Task: estimate the r2SCAN meta-GGA result for AlMg17Zn11 (space group #8).
Answer: plasma frequency 4.05 eV, rms Fermi velocity 5.57 ×10⁵ m/s, resistivity times mean free path 18.3 ×10⁻¹⁶ Ω m², lowest plasma frequency 3.98 eV, highest plasma frequency 4.11 eV and resistivity times mean free path along best axis 17.7 ×10⁻¹⁶ Ω m²

Task: estimate the r2SCAN meta-GGA result for Ti5Si3N (space group P63/mcm).
Answer: plasma frequency 2.57 eV, rms Fermi velocity 2.82 ×10⁵ m/s, resistivity times mean free path 22.2 ×10⁻¹⁶ Ω m², lowest plasma frequency 2.28 eV, highest plasma frequency 3.07 eV and resistivity times mean free path along best axis 15.9 ×10⁻¹⁶ Ω m²